{"compound": "Ba7AuSb2O2", "space_group": "#139", "method": "r²SCAN+rVV10", "field gradient Vzz (Sb) [×10²¹ V/m²]": -6.01, "field gradient's asymmetry (Sb)": 0.09, "quadrupole coupling size (Sb) [MHz]": 78.9, "highest NQR line (Sb) [MHz]": 23.6, "field gradient Vzz (O) [×10²¹ V/m²]": 2.65, "field gradient's asymmetry (O)": 0.02}
{"compound": "hexagonal ZrO", "space_group": "P-62m", "method": "DFT-r2SCAN", "permittivity at 633 nm (ε1)": 25, "permittivity at 633 nm (ε2)": 20}
{"compound": "Li4Ca3Si2N6", "space_group": "#12", "method": "DFT-r2SCAN", "bulk modulus [GPa]": 107}
{"compound": "Ag5AlCl8", "space_group": "#119", "method": "r²SCAN+rVV10", "volume [Å³ per atom]": 28}
{"compound": "zinc-blende GaAs", "space_group": "F-43m", "system": "Ga on As's site next to S on As's site", "method": "DFT-HSE06", "binding energy (positive if they attract) (Fermi level at the valence band's top) [eV]": -0.03, "binding energy (positive if they attract) (Fermi level at mid-gap) [eV]": 0.57, "binding energy (positive if they attract) (Fermi level at the conduction band's bottom) [eV]": 0.61, "binding energy (positive if they attract) (between neutral defects) [eV]": 1.30}
{"compound": "2H-CuAlO2", "space_group": "P63/mmc", "method": "DFT-PBEsol", "formation energy [eV per atom]": -2.2}
{"compound": "Ni3(PO4)2·8H2O", "space_group": "#12", "method": "r²SCAN+U+rVV10", "elastic constant (C11) [GPa]": 116, "elastic constant (C12) [GPa]": 23.9, "elastic constant (C13) [GPa]": 63.1, "elastic constant (C22) [GPa]": 71.0, "elastic constant (C23) [GPa]": 31.3, "elastic constant (C33) [GPa]": 139}
{"compound": "Zr3Rh4", "space_group": "#148", "method": "DFT-r2SCAN", "permittivity at 633 nm (ε1)": 3.2, "permittivity at 633 nm (ε2)": 23}
{"compound": "DyCuSi", "space_group": "#194", "system": "(0001) surface, outermost layer Dy, subsurface CuSi and, on the other side, outermost layer CuSi, subsurface Dy", "method": "DFT-r2SCAN", "mean surface energy [J/m²]": 1.87, "mean tensile surface stress averaged over directions [N/m]": 1.9}
{"compound": "LaCoSeO6", "space_group": "#149", "method": "r²SCAN+U", "isochoric specific heat at 298 K [J/(g K)]": 0.428}
{"compound": "Ca5CuAu2", "space_group": "#55", "method": "DFT-r2SCAN", "states at the Fermi level per eV per atom of its element (Ca 3d)": 0.43, "states at the Fermi level per eV per atom of its element (Cu 3d)": 0.026, "states at the Fermi level per eV per atom of its element (Au 5d)": 0.030}
{"compound": "La5AgS8", "space_group": "I-4", "method": "r²SCAN + spin-orbit coupling", "undoped Seebeck coefficient (a, 900 K) [μV/K]": 54, "undoped Seebeck coefficient (c, 900 K) [μV/K]": -1134}
{"compound": "silver gallium oxide (AgGaO2)", "space_group": "#122", "method": "DFT-r2SCAN", "nearest neighbours (Ga–O) [Å]": 1.84, "nearest neighbours (Ag–O) [Å]": 2.38}
{"compound": "MgV4O9", "space_group": "#85", "method": "r²SCAN+U", "magnetic moment [μB per atom]": 0.0}
{"compound": "Co2Ge3", "space_group": "#15", "method": "DFT-r2SCAN", "largest spin moment within a sphere [μB]": 0.20}
{"compound": "CdSnBr6", "space_group": "#148", "method": "DFT-HSE06", "calculated band gap [eV]": 2.0}